Simulation summary

Ga$_{4}$Sb$_{3}$P (space group P$\bar{4}$3m, no. 215) was studied in DFT (PBEsol), where its unit cell volume equals 210.1 Å³ and its number of formula units Z equals 1.

Within r2SCAN meta-GGA, wurtzite GaP (space group P63mc) is found to have a unit cell volume of 82.24 Å³ and a number of formula units Z of 2.

Within r2SCAN meta-GGA, TiHf$_{2}$CN$_{2}$ (space group P$\bar{3}$m1, no. 164) is found to have a cell volume V (6 atoms) of 67.15 Å³.

Within HSE03+SOC, ZnAgBa$_{4}$ (space group P4/mmm, no. 123) is found to have a cell volume (6 atoms) of 268.5 Å³ and a volume per atom of 44.76 Å³.

Within r2SCAN meta-GGA, BaGe2 (space group Cmmm) is found to have a unit-cell volume of 171.1 Å³ and a number of formula units Z of 2.

Sc5SeS5 (space group C2/m) was studied in PET-OMAD-S (machine-learned potential), where its volume of the conventional unit cell (Z = 2) equals 415.5 Å³ and its volume per atom equals 18.89 Å³.

Al$_{4}$In$_{4}$P$_{3}$As$_{5}$ (space group Cm, no. 8) was studied in MACE-MPA-0 (machine-learned potential), where its volume of the conventional unit cell (32 atoms) equals 802.8 Å³.

Within DFT (PBEsol), B2 IrZr is found to have a unit cell volume (2 atoms) of 34.85 Å³.